With HSE06+D3, we obtain for triclinic C10H2F4O2Te (P-1) a ρ_calc of 2.442 g/cc, an average nearest-neighbour interatomic distance of 1.325 angstrom, an a-axis lattice constant of 5.754 angstrom, a unit-cell edge length b of 9.229 angstrom, a lattice constant c of 10.65 angstrom and an average nearest-neighbor distance at the 2-coordinate Te site of 2.045 angstrom.
Calculations on monoclinic RuO(NO3)2 (P21/c) with r²SCAN+rVV10 yield a ρ_calc of 3.27 g/cc, a decomposition energy (negative if stable) of -7 meV atom⁻¹ and a cohesive energy of 4.15 eV per atom.
Calculations on rhombohedral Sc2CI2 (R-3m) (starting from the R-3m structure) with HSE06+D3 yield a ρ_calc of 5.062 g/cc, an average nearest-neighbour interatomic distance of 2.613 angstrom, an a-axis lattice constant of 3.633 angstrom, a lattice constant c of 30.63 angstrom and a d_min(Sc–any atom) of 2.405 angstrom.
Calculations on orthorhombic Co2NbSi (Cmc21) with r2SCAN yield a ρ_calc of 7.85 g/cc, a decomposition energy (negative if stable) of 43 meV atom⁻¹, a cohesive energy of 5.61 eV per atom and a D(E_F) of 0.46 per eV per atom.
With r²SCAN+rVV10, we obtain for amorphous GaInOx (Ga:In = 68:32) (remark: a learned potential made the glass) a density d of 5.84 g/cc.
With r²SCAN+rVV10, we obtain for monoclinic Cu2HgSiTe3Se (Cm) a ρ_calc of 6.49 g/cc, a decomposition energy (negative if stable) of 23 meV atom⁻¹ and a cohesive energy of 3.18 eV per atom.
Calculations on orthorhombic La3Ga8 (Immm) with r2SCAN yield a ρ_calc of 6.65 g/cc, a decomposition energy (negative if stable) of -9 meV atom⁻¹, a cohesive energy of 3.86 eV per atom and a D(E_F) of 0.27 per eV per atom.
With r²SCAN+rVV10, we obtain for rhombohedral Y8CN3 (R-3m) a ρ_calc of 4.95 g/cc, a decomposition energy (negative if stable) of 52 meV atom⁻¹, a cohesive energy of 5.81 eV per atom and a D(E_F) of 0.51 per eV per atom.
Calculations on rock-salt YO with r2SCAN yield a ρ_calc of 6.32 g/cc, a decomposition energy (negative if stable) of 233 meV atom⁻¹, a cohesive energy of 6.47 eV per atom and a D(E_F) of 0.39 per eV per atom.
Calculations on AuBe5-type ZrCu5 with r2SCAN yield a ρ_calc of 8.56 g/cc, a decomposition energy (negative if stable) of 0 meV atom⁻¹, a cohesive energy of 4.32 eV per atom and a D(E_F) of 0.63 per eV per atom.
Calculations on rhombohedral HgRhF6 (R-3) with r2SCAN yield a ρ_calc of 6.193 g/cc, an average nearest-neighbour interatomic distance of 1.965 angstrom, an a-axis lattice constant of 5.147 angstrom, a lattice constant c of 14.64 angstrom and an average nearest-neighbor distance at the 6-coordinate Hg site of 2.309 angstrom. Experimentally, it has a = 5.133 Å (LiSbF6 type).
With r2SCAN, we obtain for monoclinic La3Y2Si5 (C2/m) a ρ_calc of 5.01 g/cc, a decomposition energy (negative if stable) of 7 meV atom⁻¹, a cohesive energy of 5.18 eV per atom and a D(E_F) of 0.62 per eV per atom.
Calculations on A15 Nb3Sn (Pm-3n) with r2SCAN yield a ρ_calc of 8.84 g/cc, a decomposition energy (negative if stable) of -69 meV atom⁻¹, a cohesive energy of 5.87 eV per atom and a D(E_F) of 1.38 per eV per atom. In experiments on it, the density is 8.95 g/cm³ (Cr3Si type).
Calculations on orthorhombic MgCdSe2 (Pna21) with r2SCAN yield a ρ_calc of 4.46 g/cc, a decomposition energy (negative if stable) of 1 meV atom⁻¹ and a cohesive energy of 3.08 eV per atom.
With r2SCAN, we obtain for orthorhombic NbCoAl (Amm2) a ρ_calc of 7.05 g/cc.
Calculations on NbMnB3 (Cmcm) with r2SCAN yield a ρ_calc of 6.66 g/cc, a decomposition energy (negative if stable) of 3 meV atom⁻¹, a cohesive energy of 6.27 eV per atom and a D(E_F) of 0.27 per eV per atom.